Q: What does r2SCAN, of the electrons alone, at long wavelengths give for Lu2Zr3O9 [P1]?
A: The index of refraction is 2.134 and the linear birefringence is 0.059.

Q: What does r2SCAN give for CaFe4B4 [P42/n]?
A: The magnetic moment is 0.00 μB per atom.